{"formula": "orthorhombic Al₃CaGe₂Mg₂Pt", "sg": "Amm2, #38", "xc": "r2SCAN meta-GGA", "L*": 79, "a* value": -2, "color parameter b*": 1, "C*ab": 2}
{"formula": "monoclinic IrRh₂Si₂", "sg": "C2/m, #12", "xc": "r2SCAN meta-GGA", "volume per atom [Å3/atom]": 13.9}
{"formula": "tetragonal Ge₂LaMnNb", "sg": "I-4m2, #119", "xc": "r2SCAN meta-GGA", "absorption cross section per unit volume of a small sphere in water from 400 to 700 nm [μm²/μm³]": 14, "absorption cross section per unit volume of a small sphere in water from 700 to 1350 nm [μm²/μm³]": 5.2}
{"formula": "tetragonal Bi₂Ni₄Sb₂Zr₃", "sg": "I-42m, #121", "xc": "r2SCAN meta-GGA", "wavenumber of the most intense infrared band [1/cm]": 225, "intensity of the strongest IR band [km/mol]": 1320, "ΣI_IR [km/mol]": 2656, "highest polar LO phonon frequency [1/cm]": 252}
{"formula": "trigonal C₃HfTi₂", "sg": "P-3m1, #164", "xc": "r2SCAN meta-GGA", "plasma frequency [eV]": 3.75, "Fermi velocity vF (rms) [×10⁵ m/s]": 6.77, "bulk resistivity × electron mean free path [×10⁻¹⁶ Ω m²]": 24.6, "ħω_p,min [eV]": 3.72, "largest intraband plasma frequency [eV]": 3.81, "product of bulk resistivity and mean free path (ρ0λ) along the optimal axis [×10⁻¹⁶ Ω m²]": 23.5}
{"formula": "Sr3Ag8Zn3", "sg": "C2/m", "xc": "r2SCAN meta-GGA", "Fermi-level density of states [per eV per atom]": 0.38}
{"formula": "hexagonal Mn₃Pd", "sg": "P6₃/mmc, #194", "case": "(30-31) surface plane", "xc": "r2SCAN meta-GGA", "surface energy σ [J/m2]": 1.71}
{"formula": "monoclinic aluminium orthophosphate", "sg": "P2₁, #4", "xc": "r2SCAN meta-GGA", "k²_max (thickness-shear mode) [%]": 2.5, "maximum effective transverse piezoelectric stress constant of a clamped thin film [C/m²]": 0.17, "maximum thin-film energy harvesting figure of merit [GPa]": 0.85}
{"formula": "defect chalcopyrite CdAl2Te4", "sg": "I-4", "case": "Te on Al's site, site 2b at 0 0 0.5, in the growth that favours it most", "xc": "r2SCAN+rVV10 with HSE06 band edges", "formation energy with the Fermi level at midgap [eV]": 1.51}
{"formula": "MgCd2ZnO4", "sg": "Imma", "case": "Ho on Cd's site, site 4d at 0.25 0.25 0.75, in the growth that favours it most", "xc": "r2SCAN with HSE06 band edges", "remark": "further charges may be stable", "formation energy with the Fermi level at midgap [eV]": -0.74}
{"formula": "monoclinic As₄Cl₃Nd₅O₁₂", "sg": "P2/c, #13", "xc": "r2SCAN meta-GGA", "E(VB) − E(VB−1) [eV]": 0.00}
{"formula": "tetragonal HfNi₂Si₃", "sg": "I4/mmm, #139", "xc": "r2SCAN meta-GGA", "C11 [GPa]": 299, "C12 [GPa]": 85.1, "C13 [GPa]": 124, "C33 [GPa]": 355, "C44 [GPa]": 118, "C66 [GPa]": 82.0}